BaRhSnGe [P4/nmm], 119Sn Mössbauer spectrum; r2SCAN meta-GGA; δ_IS (Sn, rel. to CaSnO3 or SnO2): 2.29 mm/s; quadrupole splitting ΔE_Q of Sn: 0.97 mm/s; tin electric field gradient (V_zz): -11.7 ×10²¹ V/m²; EFG asymmetry (Sn): 0.00
Sr2Ga3Al4Sn [P-4m2], 119Sn Mössbauer spectrum; r2SCAN meta-GGA; δ_IS (Sn, rel. to CaSnO3 or SnO2): 2.06 mm/s; quadrupole splitting ΔE_Q of Sn: 1.02 mm/s; tin electric field gradient (V_zz): -12.3 ×10²¹ V/m²; EFG asymmetry (Sn): 0.00
CsRbSnTe2Se [C2/m], 119Sn Mössbauer spectrum; r2SCAN+rVV10; δ_IS (Sn, rel. to CaSnO3 or SnO2): 1.67 mm/s; quadrupole splitting ΔE_Q of Sn: 1.02 mm/s; tin electric field gradient (V_zz): -11.1 ×10²¹ V/m²; EFG asymmetry (Sn): 0.83
Zr4Co2In4Sn [P2/m], 119Sn Mössbauer spectrum; r2SCAN meta-GGA; δ_IS (Sn, rel. to CaSnO3 or SnO2): 1.94 mm/s; quadrupole splitting ΔE_Q of Sn: 1.67 mm/s; tin electric field gradient (V_zz): -19.3 ×10²¹ V/m²; EFG asymmetry (Sn): 0.52
Pt9Sn2Sb [P4/mmm], 119Sn Mössbauer spectrum; r2SCAN meta-GGA; δ_IS (Sn, rel. to CaSnO3 or SnO2): 1.36 mm/s; quadrupole splitting ΔE_Q of Sn: 0.02 mm/s